Formula, Space group, Theory, Result
orthorhombic Cu2SiSe2S, "Cmc21, orthorhombic", vdW-DF2, volume 22.1 Å3/atom
monoclinic C8H4N2, "P21/c, monoclinic", r²SCAN+rVV10, shortest C–H distance 1.08 Å; shortest C–N distance 1.16 Å; C–C nearest-neighbor distance 1.38 Å
orthorhombic Sc3ZrP4, "Cmmm, orthorhombic", DFT (r2SCAN), elastic stiffness constant C44 62.6 GPa; elastic stiffness constant C55 108 GPa; elastic stiffness constant C66 62.5 GPa
Ta2MoB6, P6/mmm, DFT (r2SCAN), "resistivity × MFP, worst axis 9.82 ×10⁻¹⁶ Ω m²"